Calculated properties

CaCo(CO3)2 [R-3] by r²SCAN+U → percent change of axes for 1 percent of volume (a) 0.19, percent change of axes for 1 percent of volume (c) 0.62
CsLiCdSe₂ [I4̄m2, #119] by DFT (PBEsol) → bulk modulus 25 GPa
TmRh3C [Pm-3m] by r2SCAN meta-GGA → formation energy -0.6 eV per atom
EuAlSn [P63/mmc] by r2SCAN meta-GGA → electrons per atom (filled shells, Eu 5d) 1.7, band centre from the Fermi level (filled shells, Eu 5d) -2.94 eV, electrons per atom (filled shells, Eu 4f) 6.9, band centre from the Fermi level (filled shells, Eu 4f) -0.44 eV, electrons per atom (filled shells, Al 3p) 1.9, band centre from the Fermi level (filled shells, Al 3p) -3.30 eV
Hf4TiIn [C2/m] by r2SCAN meta-GGA → states at Fermi level with spin-orbit coupling 0.87 per eV per atom
C₁₆H₁₆O₃ [P1̄, #2] by r²SCAN+rVV10 → shear modulus 5.2 GPa, Young's modulus 13.6 GPa, Poisson ratio 0.30, density 1.35 g/cm³, hydrostatic bulk modulus 10.4 GPa, universal anisotropy index 2.5
Na₂ZnSn₂S₆ [Fdd2, #43] by r²SCAN, corrected for spin-orbit coupling → theoretical band gap 2.2 eV [observed: band gap = 2.71 eV (orthorhombic)]
HfFe₅ [Cmmm, #65] by DFT-LDA → theoretical band gap 0.0 eV
NpPd5Al2 [I4/mmm] by r2SCAN meta-GGA → sizes of spin moments (with spin-orbit coupling, Np) 3.44 μB
Rh3Zn3Sb [R-3m] by r2SCAN meta-GGA → colour CIELAB (L*) 82, colour CIELAB (a*) -1, colour CIELAB (b*) 6, colour CIELAB (C*) 6
VSn₃S₄Te₄ [P3m1, #156] by r²SCAN+rVV10 → net magnetic moment 0.1 μB per atom
Y₆PtO₁₂ [R3̄, #148] by r2SCAN meta-GGA → electrons per atom (filled shells, Y 4d) 1.2, band centre from the Fermi level (filled shells, Y 4d) -2.47 eV, electrons per atom (filled shells, Pt 5d) 7.1, band centre from the Fermi level (filled shells, Pt 5d) -4.96 eV, electrons per atom (filled shells, O 2p) 4.9, band centre from the Fermi level (filled shells, O 2p) -2.03 eV